According to RPBE, the (001) surface plane of SnY2CaC (space group P4/mmm) has a non-dissociative N2 adsorption energy with the RPBE functional of -0.80 eV.

At the RPBE level, the (001) surface plane of RhThSbN (space group P4/nmm) shows a non-dissociative N2 adsorption energy with the RPBE functional of -0.26 eV.